DFT results

| compound | space group | case | functional | remark | result |
|---|---|---|---|---|---|
| Pd₄PtTa | C2/m, monoclinic | - | r2SCAN | - | lightness in the CIE L*a*b* color space 81; a* coordinate in CIELAB color space 0.00; CIE b* -2; chroma (C*ab) 2 |
| BaAg₅(11-21)/AlGaN₂(100) [wurtzite (11-20)] stack | - | - | r2SCAN+rVV10 | - | minimum interfacial distance 2.23 angstrom; potential step due to the interface dipole -1.24 eV |
| CoNi2Cu | P4/mmm | - | r2SCAN | - | real part ε1 of the complex permittivity for 633 nm light -16; imaginary part of the dielectric function at 633 nm 19 |
| BiSbSc₈Te₆ | Fmm2, orthorhombic | - | HSE06 | - | density of states within about 0.4 eV of the Fermi energy 0.441 states/eV per atom |
| Zr4AgZn3 | P4/mmm | - | r2SCAN | - | Zr 4d PDOS per atom integrated over occupied states 3.4; barycentre of the filled part of the Zr 4d band referenced to the Fermi energy -1.55 eV; Ag 4d PDOS per atom integrated over occupied states 9.7; barycentre of the filled part of the Ag 4d band referenced to the Fermi energy -5.27 eV; Zn 3d PDOS per atom integrated over occupied states 9.9; barycentre of the filled part of the Zn 3d band referenced to the Fermi energy -7.16 eV |
| KLiPuSe₃ | Cmcm, orthorhombic | - | r2SCAN+rVV10 | - | energy above the ground-state hull 17 meV atom⁻¹; atomisation energy per atom 3.96 eV per atom; ρ 5.48 g/cm^3; formation energy per atom including spin-orbit coupling -1.580 eV per atom |
| Ba₂N₈Si₅ | Pmn2₁, orthorhombic | barium vacancy (VBa), Wyckoff 2a (0, 0.12, 0), at the chemical potential limit that most favors the defect | r2SCAN with HSE06 band edges | further charges may be stable | formation energy with the Fermi level at midgap 1.65 eV |
| AlCuTa | Imma, orthorhombic | - | LDA | doubtful: it includes the strain energy of another functional's geometry | formation enthalpy -0.3 eV per atom |
| Au3GaSn | C2/m | - | r2SCAN | - | absorptive part of the interband relative permittivity at 3 eV 7.6; absorptive part of the interband relative permittivity at 5 eV 4.4 |
| Be2TeSe | I-42d | Te on Se's site, in the growth that favours it most | r2SCAN with HSE06 band edges | - | defect formation energy ΔHD,q (q = 0, EF = EV) 0.09 eV |
| HfN₄Ta₂Zr | Pmm2, orthorhombic | - | LDA | - | density of states within about 0.2 eV of the Fermi energy 0.307 states/eV per atom |
| CoIrLa₆ | R-3, rhombohedral | - | r2SCAN | - | net magnetization 0.004 T; spin polarization at EF 3 % |